Calculated properties

crystal	symmetry	functional	result
CIN	Pmmn	r²SCAN+D3(BJ)	cell volume 158.9 Å³; number of atoms in the cell 6; volume per atom 26.48 Å³
Sr2FeCo2NiP4	P-4m2	r2SCAN meta-GGA	cell volume 168.0 Å³; number of atoms in the cell 10
rutile-type tungsten dioxide	-	vdW-DF-cx	cell volume 66.45 Å³; number of atoms in the cell 6
Ti3Zn2Ga	Cmmm	r2SCAN meta-GGA	cell volume 185.5 Å³; number of formula units Z 2; volume per atom 15.46 Å³
Na5PO4Te	P4/nmm	HSE06 hybrid DFT	cell volume 418.7 Å³; number of atoms in the cell 22
AgCuPtSn	F-43m	DFT (PBE)	cell volume (16 atoms) 268.9 Å³; volume per atom 16.81 Å³
IrRhZnIn	P-43m	HSE06 hybrid DFT	cell volume 239.5 Å³; number of formula units Z 4; volume per atom 14.97 Å³
AsH3	Ama2	vdW-DF3-opt2	cell volume (16 atoms) 245.4 Å³